Computed values

Q: What does DFT (r2SCAN) give for rhombohedral MgCd₂TeO₆ in R3, #146?
A: The r2SCAN electronic dielectric constant is 3.95.